Computed values

Formula & Symmetry & Case & Method & Remark & Result \\
\hline
Li3AlGeO5 & Pna21 & - & DFT-r2SCAN & signs depend on the cell's orientation & piezoelectric modulus d15 -4.5 pC/N; piezoelectric modulus d24 -4.5 pC/N; piezoelectric modulus d31 -3.4 pC/N; piezoelectric modulus d32 -4.7 pC/N; piezoelectric modulus d33 9.3 pC/N \\
Zn₄Te₃Se & P4̄3m, cubic & Te on the Se site (TeSe), under the most favorable growth conditions for the defect & r2SCAN+rVV10 with HSE06 band edges & Its formation energy is below zero at every Fermi level, so either the crystal takes up this defect in bulk, or a competing phase that would limit it isn't listed & formation energy (charge 0, Fermi level at VBM) -0.12 eV \\
Ta₄C₃N & Pm3̄m, cubic & - & DFT-r2SCAN & - & C11 755 GPa; C12 139 GPa; C44 166 GPa \\
Y2PdMn3Al4 & P-4m2 & - & PBEsol+DMFT & - & maximum long-time d-shell magnetic moment in the paramagnetic phase 3.293 μ_B; highest instantaneous on-site magnetic moment of the d electrons 3.480 μ_B \\
MgHfPt & Pnma & - & DFT-r2SCAN & - & reflectance at 450 nm 41 %; reflectance at 550 nm 39 %; reflectance at 633 nm 47 %; reflectance at 650 nm 49 % \\
NpLi₃O₄ & I4/mmm, tetragonal & - & r2SCAN shifted to the HSE06 gap & - & absorption threshold for vertical transitions at α = 1 μm⁻¹ 3.60 eV; computed absorption edge offset above Eg 0.54 eV; absorption threshold for vertical transitions at α = 10 μm⁻¹ 5.24 eV; optical absorption coefficient for vertical transitions at a wavelength of 589 nm 0.00 per μm; theoretical maximum power conversion efficiency of a 0.5 μm thick solar cell from direct absorption 0.8 % \\
La2Zn2In & P4/mbm & - & r2SCAN+SOC & - & atomic volume 25.6 Å3/atom \\
InZn₂La₄ & R3̄m, rhombohedral & - & DFT-r2SCAN & - & total magnetic moment per atom 0.00 μB/atom \\
V₂TiBi₆O₁₆ & C2, monoclinic & - & DFT-r2SCAN & - & most intense Raman peak 890 cm⁻¹; integrated intensity of the strongest Raman line as a percentage of the total 12; absolute Raman efficiency of the dominant peak 440 ×10⁻⁹ per cm per sr; Raman efficiency (total) 3600 ×10⁻⁹ per cm per sr; orientationally averaged clamped-ion permittivity 5.44 \\
Cu₃NaS₃ & P6₃/mmc, hexagonal & nonmagnetic calculation & r2SCAN+rVV10 & - & formation energy -0.51 eV/atom \\
Ba2YNbO6 & Pn-3 & - & DFT-r2SCAN & - & yttrium electric field gradient (Vzz) 0.00 ×10²¹ V/m²; niobium electric field gradient (Vzz) 0.00 ×10²¹ V/m²; oxygen electric field gradient (Vzz) -1.16 ×10²¹ V/m²; O quadrupolar asymmetry parameter ηQ 0.03; magnitude of the O quadrupole coupling constant 0.721 MHz; highest O NQR frequency 0.216 MHz \\
Ag₂TlAsCl₆ & R3, rhombohedral & - & r2SCAN+rVV10 & - & VB1–VB2 splitting 0.00 eV \\
telluronevskite (Bi₃TeSe₂) & - & Bi_Te + Te_Bi antisite pair, charge: 0 & r2SCAN+rVV10 & - & energy required to interchange two atoms on nearby lattice sites 0.32 eV \\
Sr3Ge2O7 & P21/c & - & DFT-HSE06 & - & computed bandgap energy 5.29 eV \\
Pu₃InCs₂O₁₂ & C2/m, monoclinic & - & r2SCAN+U & - & atomic volume 18.3 Å3/atom \\
(101) ThCr2Si2-type Ni₂BaAs₂ surface & - & terminated by As over Ni & DFT-r2SCAN & - & tensile surface stress τ averaged over in-plane directions 1.3 N/m \\